formula  space group  case  method  remark  result  experiment
RuBiSb  P2_1/c  -  r2SCAN  -  r2SCAN Eg w/o SOC 0.06 eV  -
Ir3B2  Imma  (011) surface plane, half a layer of Ir termination above IrB  r2SCAN  -  vertical relaxation of surface iridium (negative towards the centre of the slab) -0.35 angstrom  -
La2Rh5P2  P4/mmm  -  r2SCAN  -  volume 18 Å^3/atom  -
tetragonal CaMoO4(001) deposited on cubic PrN(100)  -  -  r2SCAN+rVV10  -  work of separation 0.808 J m⁻²; shortest interatomic distance across the interface 2.60 angstrom; interface dipole (ID) 0.502 eV  -
C15 EuIr2  -  -  r2SCAN  -  reflectivity (450 nm) 63 %; reflectivity (550 nm) 70 %; reflectivity (633 nm) 69 %; reflectivity (650 nm) 68 %  -
crystalline WYC2/Al2O3 stack  -  -  r2SCAN with HSE06 band edges  a learned potential made the glass; doubtful  EF − Ev at the interface 4.646 eV  -
Ce5Y3N8  R-3m  -  r2SCAN  -  2p orbital population per N atom (occupied states) 4.0; mean energy of the filled nitrogen 2p states measured from the Fermi level -2.96 eV  -
α-ZnP2O6  -  Cl replacing O (Cl_O), Wyckoff site 8f, x = 0.15, y = 0.26, z = 0.19  HSE06  -  (+/−) transition level above the valence band 4.86 eV; (+/−) transition level below the conduction band 2.22 eV  -
Au2Cu3In  P-62m  -  PET-MAD-S 1.6 (machine-learned potential)  -  volume 15 Å^3/atom  -
Se  C2/m  -  r2SCAN+rVV10  -  formation energy from the elements 0.1 eV per atom  Se (amorphous): formation enthalpy 1.2 kcal/mol (298 K, glassy)
Ca2LuBe2Si3  Cmcm  -  PBEsol  -  net magnetic moment μ 0.0 μB/atom  -
InGaS3  P1  -  r2SCAN+rVV10  -  formation energy from the elements -0.8 eV per atom  -
AgZn2GaSe4  I-42m  -  DD-r2SCANH with spin-orbit coupling  -  Eg^dir − Eg (DD-r2SCANH) 0.00 eV  -
MgTaRhIr  I-4m2  -  r2SCAN  -  wavelength of the dip in reflectivity 420 nm; R at the reflectance dip 46 %  -
C6H8N2O4S  P2_1/m  -  r2SCAN+rVV10  -  nearest-neighbour bond length d(H–N) 1.03 angstrom; nearest-neighbour bond length d(H–O) 1.03 angstrom; nearest-neighbour bond length d(C–H) 1.07 angstrom; nearest-neighbour bond length d(C–O) 1.22 angstrom; nearest-neighbour bond length d(C–N) 1.31 angstrom; nearest-neighbour bond length d(C–S) 1.73 angstrom  -
PbPuO4  Pbcm  -  r2SCAN  -  effective mass of electrons 6.40 m_e  -
HfAuIn  F-43m  -  r2SCAN  doubtful: two programs disagree under PBEsol  hole conductivity effective mass (directional harmonic mean) 0.512 m_e  -
BaLa2O4  Fd-3m  -  r2SCAN  -  electronic contribution to the dielectric constant 3.71; phonon contribution to the static permittivity 14.6; refractive index 1.93; optical birefringence 0.000; sub-gap reflectivity R 0.100; electronic polarizability 16.4 Å³ per formula unit  -
beta-Ga2O3  -  N–vacancy defect pair (N_O–V_Ga)  PBE0  N_O–v_Ga(-4) may not be converged; N_O–v_Ga can rearrange into a lower defect; v_Ga can rearrange into a lower defect  binding energy for (N_O-V_Ga)^{4-} formed from N_O^{-} + V_Ga^{3-} (energy released on pairing) -1.24 eV  -
Nb5TiCN5  P3m1  -  PBEsol  -  formation energy from the elements -1.2 eV per atom  -
CuGeAsS  Pca2_1  -  r2SCAN, of the electrons alone, at long wavelengths  -  optical birefringence 0.100; refractive index 3.648  -
Sr2MgBi2  Cmc2_1  -  r2SCAN  -  calculated direct band gap 1.018 eV  -
Ba3V2S8  I-43d  -  r2SCAN  -  ρ 3.36 g/cm3; signed distance to the hull of all other phases (positive above) 14 meV atom⁻¹; cohesive energy (E_coh) 4.70 eV per atom  -
Bi3InS6  R3m  -  HSE06  -  calculated bandgap energy 1.5 eV  -